When Ag2CuInSe4 (I-42m) is calculated with r2SCAN, the maximum ρλ over the transport axes is 197 ×10⁻¹⁶ Ω m². We ran r2SCAN on Zr3MnRh2 (Cmmm) and found that its mean combined spin moment of each Mn atom and the polarization it induces is 2.38 Bohr magnetons. We ran r2SCAN+rVV10 on HfTaMoSe6 (P6_3/m) and found that its E_form is -0.95 eV atom⁻¹. When ordered Ba0.5Sr2.5Mg2 (P4/mmm) is calculated with r2SCAN, the relative change in magnetic moment per unit volumetric strain, (dM/M)/(dV/V) is 1.65 and the bulk modulus is 16.3 GPa.